## Sr2Rh6P5 (strontium rhodium phosphide) (I4/mmm)
r²SCAN results
electrical resistivity due to phonon scattering at 300 K in the direction of highest conductivity, calculated with r²SCAN: 26.88 μΩ·cm

## Ti2B2C (R-3m)
r²SCAN results
electrical resistivity due to phonon scattering at 300 K in the direction of highest conductivity, calculated with r²SCAN: 6.40 μΩ·cm
ratio of the largest to the smallest principal resistivity calculated with r2SCAN: 1.05
phonon-limited resistivity at 77 K from the Ziman formula (r2SCAN): 0.17 μΩ·cm
phonon-limited temperature coefficient of resistivity α (r2SCAN, 300 K): 0.564 % per K
Drude relaxation time at 300 K: 51.2 fs
plasma energy ħω_p (r2SCAN): 3.80 eV